First-principles data

Compound & Symmetry & System & Functional & Remark & Result \\
\hline
AgPdK5O2 & P4/mmm, No. 123 & +1% uniaxial strain along [001] & HSE & - & mean lateral strain ε_lat -0.172 % \\
VYCsCl6 & P312, No. 149 & - & r2SCAN+U+rVV10 & - & site-projected magnetic moment of V 2.50 μB \\
Sc2AsSe & P63/mmc, No. 194 & - & r²SCAN & - & ħω_ph at 50% of cumulative ρ(77 K) 19 meV \\
Zr6RhS2 & Pnnm & - & r²SCAN & - & cell volume per atom 19 Å³/atom \\
ZnAg8 & I4/mmm, No. 139 & - & r²SCAN & - & L* 98; CIELAB red-green coordinate a* 0.00; b* value 2; C* value in CIELAB color space 2 \\
ordered Sn0.8Ge0.2Se & I4, No. 79 & free holes & HSE06 with spin–orbit coupling & - & thermopower at 900 K for a doping level of 1e+18 cm⁻³ 15 uV/K; thermopower at 900 K for a doping level of 1e+19 cm⁻³ 154 uV/K; thermopower at 900 K for a doping level of 1e+20 cm⁻³ 229 uV/K; thermopower at 900 K for a doping level of 1e+21 cm⁻³ 100 uV/K \\
SnGa2Pd2Sc & P-3m1, No. 164 & - & r²SCAN & - & electronic DOS at the Fermi energy 0.45 per eV per atom \\
ordered Sc2P0.5As0.5Bi & Imma, No. 74 & C2/m order with 46% unlike pairs & r²SCAN & - & theoretical density 6.305 g/cm^3; mean nearest-neighbor separation 2.786 Å; a 8.046 Å; lattice parameter b 8.080 Å; c-axis length 11.40 Å \\
spurrite (Ca5Si2O11C) & - & arsenic at the silicon position (As_Si), site 4e at 0.1 0.25 0.03, in the growth that favours it most & r2SCAN with HSE06 band edges & further charges may be stable & defect formation energy E^f for a mid-gap Fermi level 0.32 eV \\
AlGa3Ni9Tc3 & P4/mmm, No. 123 & double counting: fixed, kelvin: 600 & r2SCAN+DMFT at 600 K with a fixed double counting, paramagnetic & - & gap in the paramagnetic DMFT spectral function 0.0 eV; largest long-lived local moment along one axis in paramagnetic DMFT 0.53 μB \\
KZnPuSe3 & Cmcm & - & r2SCAN+rVV10 & - & average electron effective mass 4.20 m_e \\
CuLi2K3F9 & P-3m1, No. 164 & - & r²SCAN & - & cell volume per atom 12 Å³/atom \\
Te2O3F2 & P-1, No. 2 & free holes & HSE06 with spin–orbit coupling & - & thermopower at 600 K for a doping level of 1e+18 cm⁻³ 760 uV/K; thermopower at 600 K for a doping level of 1e+19 cm⁻³ 561 uV/K; thermopower at 600 K for a doping level of 1e+20 cm⁻³ 363 uV/K; thermopower at 600 K for a doping level of 1e+21 cm⁻³ 167 uV/K \\
IrSr2Ba & Cm, No. 8 & - & r2SCAN+rVV10 & - & N_5d(EF) of Ba in states/(eV·Ba atom) 0.48; N_4d(EF) of Sr in states/(eV·Sr atom) 0.44; N_5d(EF) of Ir in states/(eV·Ir atom) 0.14 \\
Zn5O4S & Cmc21, No. 36 & - & r²SCAN & - & cell volume per atom 13 Å³/atom \\
CuPt-ordered Ga2AsP & R3m & at 600 K & r²SCAN & - & κph 19 W/m·K; phonon thermal conductivity of the isotopically pure crystal 19 W/m·K; lattice thermal conductivity of a polycrystal with 100 nm grains 8.7 W/m·K; thermal diffusivity of the lattice 9.9 mm²/s; isochoric heat capacity Cv 1.88 MJ/(m³ K); Cv-weighted anharmonic phonon linewidth as % of frequency 1.3 \\